Calculated properties

tetragonal Mg6CoMnO8 (P4/mmm) was studied in r2SCAN+U, where its average frequency weighted by the Mg partial VDOS equals 331 cm^-1, its average frequency weighted by the Co partial VDOS equals 228 cm^-1, its average frequency weighted by the Mn partial VDOS equals 231 cm^-1 and its average frequency weighted by the O partial VDOS equals 425 cm^-1.
Within r²SCAN, cattierite (cobalt disulfide) is found to have an average frequency weighted by the Co partial VDOS of 209 cm^-1 and an average frequency weighted by the S partial VDOS of 294 cm^-1.
Within r²SCAN, hexagonal NdZn5 (P6/mmm) is found to have an average frequency weighted by the Nd partial VDOS of 100 cm^-1 and an average frequency weighted by the Zn partial VDOS of 137 cm^-1.
Within r²SCAN, trigonal Hf2ZrC3 (P-3m1) is found to have an average frequency weighted by the Hf partial VDOS of 158 cm^-1, an average frequency weighted by the Zr partial VDOS of 223 cm^-1 and an average frequency weighted by the C partial VDOS of 552 cm^-1.
Within r²SCAN, Rb3(CO3)F (R-3c) is found to have an average frequency weighted by the Rb partial VDOS of 84 cm^-1, an average frequency weighted by the C partial VDOS of 968 cm^-1, an average frequency weighted by the O partial VDOS of 437 cm^-1 and an average frequency weighted by the F partial VDOS of 211 cm^-1.
Within r²SCAN, trigonal Ho2O2(CN2) (P-3m1) is found to have an average frequency weighted by the Ho partial VDOS of 146 cm^-1, an average frequency weighted by the C partial VDOS of 858 cm^-1, an average frequency weighted by the O partial VDOS of 459 cm^-1 and an average frequency weighted by the N partial VDOS of 560 cm^-1.
tetragonal Ag3Ga2AlSe6 (I-4) was studied in r²SCAN, where its average frequency weighted by the Ag partial VDOS equals 72 cm^-1, its average frequency weighted by the Ga partial VDOS equals 173 cm^-1, its average frequency weighted by the Al partial VDOS equals 307 cm^-1 and its average frequency weighted by the Se partial VDOS equals 152 cm^-1.
Within r²SCAN, FeGeOS (Pca21) is found to have an average frequency weighted by the Fe partial VDOS of 159 cm^-1, an average frequency weighted by the Ge partial VDOS of 162 cm^-1, an average frequency weighted by the O partial VDOS of 368 cm^-1 and an average frequency weighted by the S partial VDOS of 233 cm^-1.
Within r2SCAN+U, triclinic SrZnNi(PO4)2 (P-1) is found to have an average frequency weighted by the Sr partial VDOS of 128 cm^-1, an average frequency weighted by the Zn partial VDOS of 179 cm^-1, an average frequency weighted by the Ni partial VDOS of 220 cm^-1, an average frequency weighted by the P partial VDOS of 638 cm^-1 and an average frequency weighted by the O partial VDOS of 512 cm^-1.
Within r²SCAN, monoclinic La2YScO6 (P21/c) is found to have an average frequency weighted by the La partial VDOS of 127 cm^-1, an average frequency weighted by the Y partial VDOS of 206 cm^-1, an average frequency weighted by the Sc partial VDOS of 287 cm^-1 and an average frequency weighted by the O partial VDOS of 363 cm^-1.
Within r²SCAN, BaCuF5 (Immm) is found to have an average frequency weighted by the Ba partial VDOS of 86 cm^-1, an average frequency weighted by the Cu partial VDOS of 294 cm^-1 and an average frequency weighted by the F partial VDOS of 285 cm^-1.
Within r2SCAN+rVV10, monoclinic hafnium trisulfide (P21/m) is found to have an average frequency weighted by the Hf partial VDOS of 133 cm^-1 and an average frequency weighted by the S partial VDOS of 263 cm^-1.
Within r2SCAN+U, monoclinic cobalt metaphosphate (C2/c) is found to have an average frequency weighted by the Co partial VDOS of 204 cm^-1, an average frequency weighted by the P partial VDOS of 642 cm^-1 and an average frequency weighted by the O partial VDOS of 532 cm^-1.
SrPtGe3 (I4mm) was studied in r²SCAN, where its average frequency weighted by the Sr partial VDOS equals 109 cm^-1, its average frequency weighted by the Pt partial VDOS equals 106 cm^-1 and its average frequency weighted by the Ge partial VDOS equals 152 cm^-1.
Within r²SCAN, tetragonal CeY4N5 (I4/m) is found to have an average frequency weighted by the Ce partial VDOS of 156 cm^-1, an average frequency weighted by the Y partial VDOS of 182 cm^-1 and an average frequency weighted by the N partial VDOS of 378 cm^-1.
Within r²SCAN, orthorhombic SrCaZnP2 (Cmc21) is found to have an average frequency weighted by the Sr partial VDOS of 111 cm^-1, an average frequency weighted by the Ca partial VDOS of 196 cm^-1, an average frequency weighted by the Zn partial VDOS of 134 cm^-1 and an average frequency weighted by the P partial VDOS of 239 cm^-1.
tetragonal LaIr2As2 (P4/nmm) was studied in r²SCAN, where its average frequency weighted by the La partial VDOS equals 112 cm^-1, its average frequency weighted by the Ir partial VDOS equals 111 cm^-1 and its average frequency weighted by the As partial VDOS equals 195 cm^-1.
Within r2SCAN+U+rVV10, FeC2O4·2H2O (C2/c) is found to have an average frequency weighted by the Fe partial VDOS of 199 cm^-1, an average frequency weighted by the H partial VDOS of 1691 cm^-1, an average frequency weighted by the C partial VDOS of 966 cm^-1 and an average frequency weighted by the O partial VDOS of 483 cm^-1.
orthorhombic C6ON2S4F (Cmc21) was studied in r2SCAN+rVV10, where its average frequency weighted by the C partial VDOS equals 864 cm^-1, its average frequency weighted by the O partial VDOS equals 470 cm^-1, its average frequency weighted by the N partial VDOS equals 614 cm^-1, its average frequency weighted by the S partial VDOS equals 292 cm^-1 and its average frequency weighted by the F partial VDOS equals 353 cm^-1.
Within r²SCAN, ZnBeSe2 (Pmn21) is found to have an average frequency weighted by the Zn partial VDOS of 156 cm^-1, an average frequency weighted by the Be partial VDOS of 435 cm^-1 and an average frequency weighted by the Se partial VDOS of 166 cm^-1.
triclinic RbNa5Be8O11 (P-1) was studied in r²SCAN, where its average frequency weighted by the Rb partial VDOS equals 103 cm^-1, its average frequency weighted by the Na partial VDOS equals 181 cm^-1, its average frequency weighted by the Be partial VDOS equals 700 cm^-1 and its average frequency weighted by the O partial VDOS equals 467 cm^-1.
Within r²SCAN, ε-Ag3Sn (Pmmn) is found to have an average frequency weighted by the Ag partial VDOS of 88 cm^-1 and an average frequency weighted by the Sn partial VDOS of 99 cm^-1.
cubic Ba2BiAlO6 (Fm-3m) was studied in r²SCAN, where its average frequency weighted by the Ba partial VDOS equals 119 cm^-1, its average frequency weighted by the Bi partial VDOS equals 168 cm^-1, its average frequency weighted by the Al partial VDOS equals 322 cm^-1 and its average frequency weighted by the O partial VDOS equals 360 cm^-1.
Within r2SCAN+rVV10, rhombohedral BaSrTeSe (R3m) is found to have an average frequency weighted by the Ba partial VDOS of 87 cm^-1, an average frequency weighted by the Sr partial VDOS of 107 cm^-1, an average frequency weighted by the Te partial VDOS of 90 cm^-1 and an average frequency weighted by the Se partial VDOS of 110 cm^-1.